Formula	Space group	Method	Remark	Result
HfAuGa	P$\bar{6}$m2	PBE	-	unit cell volume (Z = 2) 109.4 Å³
Ti3Mo5	Pbam	PET-MAD-S 1.6 (machine-learned potential)	-	unit cell volume 256.1 Å³; number of atoms in the cell 16
La$_2$PdGa	P4/mmm	PBEsol	-	unit cell volume (Z = 1) 98.60 Å³
Ta$_2$Mo$_2$C$_3$	C2/m	r2SCAN	-	unit cell volume (Z = 2) 166.9 Å³
Sr3CdO4	Pm-3m	r2SCAN	-	unit cell volume (Z = 1) 129.9 Å³; volume per atom 16.24 Å³
BiNS$_2$F$_6$	Cmmm	LDA	doubtful: it relaxed to a cell whose proportions differ from the given one's by over 8%	unit cell volume (20 atoms) 299.9 Å³
YCo2B2	I4/mmm	PBE	-	unit cell volume 118.6 Å³; number of atoms in the cell 10
BaY	P6$_3$/mmc	r²SCAN+SOC	-	unit cell volume (4 atoms) 171.4 Å³; volume per atom 42.84 Å³
RhAuCuZn	Pmmm	PBEsol	-	unit cell volume (Z = 1) 54.90 Å³; volume per atom 13.72 Å³
Y2Fe17	R-3m	MACE-MPA-0 (machine-learned potential)	-	unit cell volume (hexagonal axes) 781.5 Å³; number of atoms in the cell 57; volume per atom 13.71 Å³
Cs$_2$TlYBr$_6$	P2$_1$/c	r²SCAN+rVV10	-	unit cell volume (Z = 2) 783.8 Å³; volume per atom 39.19 Å³
ZrSnGe$_2$	Cmcm	r2SCAN	-	unit cell volume (160 atoms) 3282 Å³
In$_{32}$GeBi$_{30}$Te	Cm	r²SCAN+rVV10	-	unit cell volume 3887 Å³; number of formula units Z 2; volume per atom 30.37 Å³
NaZn$_2$GaO$_4$	I$\bar{4}$2m	MACE-MPA-0 (machine-learned potential)	-	unit cell volume (16 atoms) 206.0 Å³; volume per atom 12.87 Å³
Ti$_2$Ru$_2$CoCuAl$_2$	P$\bar{4}$m2	PBEsol	-	unit cell volume (8 atoms) 105.2 Å³; volume per atom 13.16 Å³
antifluorite disodium selenide	-	r²SCAN+rVV10	-	unit cell volume (12 atoms) 307.7 Å³; volume per atom 25.64 Å³
Ta2V3Si	P63/mmc	r2SCAN	-	unit cell volume 174.7 Å³; number of atoms in the cell 12
PtSi$_4$P$_4$	P1	r2SCAN	-	unit cell volume 161.3 Å³; number of atoms in the cell 9
Sn₂SeSO₁₀	C2, no. 5	HSE06	-	unit cell volume 389.7 Å³; number of formula units Z 2
Pb$_3$Zn$_4$Se$_7$	Cm	PBEsol	-	unit cell volume 779.2 Å³; number of formula units Z 2
Ca$_5$ZnO$_6$	C2/m	r2SCAN	-	unit cell volume (Z = 2) 313.7 Å³
Ba$_2$YO$_3$Br	P4/nmm	r2SCAN	-	unit cell volume 298.6 Å³; number of formula units Z 2
BaSrCrBiS$_6$	F$\bar{4}$3m	PBE	-	unit cell volume (40 atoms) 1002 Å³
RbKSe$_5$	Cm	r²SCAN+rVV10	-	unit cell volume (14 atoms) 410.2 Å³
RbAu3NI	P3m1	PBEsol	-	unit cell volume (6 atoms) 170.0 Å³; volume per atom 28.33 Å³
K2AlH5	P4/mmm	SCAN	-	unit cell volume 121.3 Å³; number of formula units Z 1
RbInH2	Pnma	r2SCAN	-	unit cell volume 358.4 Å³; number of atoms in the cell 16
BiSbS$_2$F$_2$	Pmn2$_1$	HSE06+D3(BJ)	-	unit cell volume 215.5 Å³; number of atoms in the cell 12; volume per atom 17.96 Å³
Tl2HoInS4	R-3m	r²SCAN+rVV10	-	unit cell volume (hexagonal axes) 589.4 Å³; number of formula units Z 3
WMoC$_2$	Amm2	PET-OMat-S (machine-learned potential)	-	unit cell volume 167.9 Å³; number of formula units Z 4; volume per atom 10.50 Å³
Bi2TeO6	Ccce	r²SCAN+D3(BJ)-ATM	-	unit cell volume 514.8 Å³; number of atoms in the cell 36
MgAl2Se4	Ama2	MACE-MPA-0 (machine-learned potential)	-	unit cell volume 733.0 Å³; number of atoms in the cell 28